First-principles data

Rb3AcBi2O6 (space group P-3m1) was studied in r2SCAN shifted to the HSE06 gap, where its static index of refraction (electronic only) equals 1.88, its optical permittivity ε<sub>opt</sub> equals 3.55, its 589 nm refractive index equals 1.94, its birefringence in the long-wavelength limit equals 0.049, its refractive-index anisotropy at 589 nm equals 0.062 and its V-number equals 21.

Mg<sub>2</sub>MnN<sub>3</sub> (space group Cmc2<sub>1</sub>) was studied in DFT-r2SCAN, where its electron effective mass along c equals 0.78 mₑ, its electron effective mass along the a axis equals 3.7 mₑ and its b-axis electron effective mass equals 7.7 mₑ.

ruthenium(0001)/Ti-terminated Ti<sub>2</sub>AlC(0001) was studied in r2SCAN+rVV10, where its vertical distance across the interface equals 2.27 Å.

Within DFT (LDA), Ti<sub>2</sub>ZnAl (space group P4/mmm) is found to have an average DOS within approximately ±0.2 eV of the Fermi level of 0.939 states/eV per atom and an average Fermi velocity of 2.830 10⁵ m/s.